Calculated properties

With r2SCAN, we obtain for PdIr5 (space group P-3m1, no. 164) a unit cell volume of 86.26 Å³ and a number of formula units Z of 1.
Calculations on PdAg2Zn2 (space group R-3m) with PBEsol yield a unit cell volume (hexagonal axes) of 223.9 Å³ and a number of formula units Z of 3.
With rigid-ion Morse (force field), we obtain for magnesium metatitanate (MgTiO3) (space group Cmcm, no. 63) a unit cell volume (Z = 4) of 201.5 Å³.
With r2SCAN, we obtain for GaBeCuSe3 (space group Cm, no. 8) a unit cell volume (12 atoms) of 242.2 Å³.
With SevenNet-l3i5 (machine-learned potential), we obtain for NbHfF6 (space group Fm-3m, no. 225) a unit cell volume (Z = 4) of 606.4 Å³.
With rev-vdW-DF2, we obtain for VTaSSe3 (space group P3m1, no. 156) a unit cell volume (Z = 1) of 120.7 Å³.
With r2SCAN, we obtain for Sc2PdBaO6 (space group P2_1/c, no. 14) a unit cell volume of 1100 Å³ and a number of atoms in the cell of 80.
Calculations on Nb2TiMo (space group P4/mmm) with r2SCAN yield a unit cell volume of 68.43 Å³ and a number of atoms in the cell of 4.
Calculations on HfAl2PbO6 (space group P4/mmm, no. 123) with r2SCAN yield a unit cell volume (10 atoms) of 101.3 Å³.
With PBEsol, we obtain for L12 Ni3Ge a unit cell volume (Z = 1) of 43.80 Å³ and a volume per atom of 10.95 Å³.
With r2SCAN, we obtain for Sn15Pt16WMg32 (space group Fmm2, no. 42) a unit cell volume of 4979 Å³ and a number of atoms in the cell of 256.
Calculations on Zr4S5Se3 (space group Pm) with optB88-vdW yield a unit cell volume of 288.5 Å³ and a number of formula units Z of 1.